{"formula": "In4Ga3P5Sb2", "sg": "R3m", "xc": "PBEsol", "calculated band gap [eV]": 0.00}
{"formula": "AlLuSeTe₃Zn", "sg": "No. 1", "xc": "HSE12", "calculated band gap [eV]": 2.10}
{"formula": "CaY2Ni4Al2", "sg": "C2/m", "xc": "r2SCAN", "calculated band gap [eV]": 0.00}
{"formula": "C₂Nb₇", "sg": "No. 36", "xc": "r2SCAN", "calculated band gap [eV]": 0.00}
{"formula": "TiNbTaN3", "sg": "Cm", "xc": "PBEsol", "calculated band gap [eV]": 0.00}
{"formula": "ZrS3", "sg": "P21/m", "case": "+2% uniaxial strain along [100], other dimensions held", "experiment": "unstrained ZrS3 (ZrSe3 type, P21/m): optical gap = 2.2 eV (optical absorption)", "xc": "revM11", "calculated band gap [eV]": 6.96}
{"formula": "Co2NiGe2", "sg": "Pmma", "xc": "r2SCAN", "calculated band gap [eV]": 0.00}
{"formula": "Pb₃SnTe₄", "sg": "No. 123", "xc": "r2SCAN+rVV10", "calculated band gap [eV]": 0.51}